First-principles data

With r²SCAN, we obtain for Ca2PdGa2 in C2/m a cell volume V (Z = 4) of 452.8 Å³ and a volume per atom of 22.64 Å³.
Calculations on Tl₃ClBr₂ in P3̄m1, trigonal with HSE06 yield a unit cell volume (6 atoms) of 223.2 Å³.
With PET-OMat-S (machine-learned potential), we obtain for MnCr₂TiO₆ in R3, rhombohedral a volume of the unit cell (hexagonal axes) of 321.9 Å³ and a number of atoms in the cell of 30.
Calculations on Sc₆ZnBi₂ in P6̄2m, hexagonal with r²SCAN yield a volume of the conventional unit cell of 214.0 Å³, a number of formula units Z of 1 and a volume per atom of 23.78 Å³.